DFT results

| formula | space group | theory | remark | result |
|---|---|---|---|---|
| LiHg₂TlSe₄ | I-42m, tetragonal | PET-MAD-S 1.6 (machine-learned potential) | - | cell volume V 457.4 Å³; number of formula units Z 2 |
| NbV₂C₂ | R-3m, rhombohedral | DFT (r2SCAN) | - | cell volume V (hexagonal axes, Z = 3) 166.8 Å³ |
| HfNbC₂ | Fd-3m, cubic | DFT-PBE | - | cell volume V 758.0 Å³; number of atoms in the cell 64 |
| Ir3Ge7-type Mo₃Sb₇ | - | hybrid DFT (HSE06) | - | cell volume V 869.2 Å³; number of atoms in the cell 40 |
| Ba2Ca2LiZn | Amm2 | DFT-PBEsol | - | cell volume V 454.3 Å³; number of atoms in the cell 12 |
| HfZr₂TiC₂N₂ | C2/m, monoclinic | DFT (r2SCAN) | - | cell volume V 188.7 Å³; number of atoms in the cell 16 |
| L10 PtZn | - | DFT-PBE | - | cell volume V 29.18 Å³; number of atoms in the cell 2 |
| WIrCu4 | F-43m | AM05 | - | cell volume V 289.0 Å³; number of atoms in the cell 24 |
| TaNi₄Au | F-43m, cubic | DFT (r2SCAN) | - | cell volume V (Z = 4) 296.6 Å³ |
| KBaPO4 | Pnma | DFT (r2SCAN) | - | cell volume V 436.8 Å³; number of formula units Z 4 |
| TiN | R3m, rhombohedral | DFT-PBEsol | - | cell volume V (hexagonal axes, 12 atoms) 112.9 Å³ |
| K3Eu(BO3)2 | Pnnm | DFT (r2SCAN) | - | cell volume V 364.3 Å³; number of atoms in the cell 24 |
| Al₃Si | Pm-3m, cubic | DFT-PBEsol | - | cell volume V 62.41 Å³; number of atoms in the cell 4 |
| Mg4SnSSe4 | R3m | PET-MAD-S 1.6 (machine-learned potential) | - | cell volume V (hexagonal axes) 640.6 Å³; number of formula units Z 3; volume per atom 21.35 Å³ |
| Co2TiO4 | P4122 | r²SCAN+U+rVV10 | - | cell volume V (Z = 4) 301.0 Å³ |
| CdHg₂S₃ | Cmc2₁, orthorhombic | DFT (r2SCAN) | - | cell volume V (Z = 4) 619.9 Å³ |
| Os₂O₂Br₃Cl | C2, monoclinic | r²SCAN+D3(BJ) | - | cell volume V 326.5 Å³; number of atoms in the cell 16 |
| NaPtPS₄ | I4/mcm, tetragonal | MACE-MPA-0 (machine-learned potential) | - | cell volume V (28 atoms) 677.7 Å³ |
| HgBeS₂ | R3m, rhombohedral | DFT (r2SCAN) | - | cell volume V (hexagonal axes) 236.4 Å³; number of formula units Z 3; volume per atom 19.70 Å³ |
| SrLaAsSe | R3m | hybrid DFT (HSE06) | - | cell volume V (hexagonal axes, Z = 3) 364.9 Å³ |
| SrPt2 | P63/mmc | DFT (r2SCAN) | - | cell volume V (Z = 4) 240.6 Å³ |
| CsNa₂TaTeSe₃ | Cm, monoclinic | DFT (r2SCAN) | - | cell volume V (16 atoms) 551.0 Å³; volume per atom 34.44 Å³ |
| Ti₅Ga₆ | Cmmm, orthorhombic | DFT-PBEsol | - | cell volume V (Z = 2) 340.9 Å³ |
| BaY3 | P4/mmm | PET-MAD-S 1.6 (machine-learned potential) | - | cell volume V 151.3 Å³; number of atoms in the cell 4 |
| CaLuHf₂N₄ | Imma, orthorhombic | DFT (r2SCAN) | - | cell volume V 401.6 Å³; number of formula units Z 4; volume per atom 12.55 Å³ |
| YRuSi₂ | P2₁/m, monoclinic | DFT (r2SCAN) | - | cell volume V 141.1 Å³; number of atoms in the cell 8 |
| LaAlN | P4/nmm, tetragonal | r²SCAN+rVV10 | - | cell volume V 108.4 Å³; number of atoms in the cell 6; volume per atom 18.06 Å³ |
| LiTbNiSn | F-43m | DFT-PBEsol | - | cell volume V (Z = 4) 271.4 Å³ |
| In₂CoSn | F-43m, cubic | DFT (r2SCAN) | - | cell volume V 326.6 Å³; number of formula units Z 4 |
| Mn₂Co₄GeSb | R-3m, rhombohedral | rVV10 | - | cell volume V (hexagonal axes, Z = 3) 310.5 Å³ |
| Mg₅TeSe₃S | P3m1, trigonal | DFT (r2SCAN) | - | cell volume V 630.3 Å³; number of atoms in the cell 30 |
| Ga₂CS | R3m, rhombohedral | DFT (LDA) | doubtful | cell volume V (hexagonal axes) 189.5 Å³; number of atoms in the cell 12 |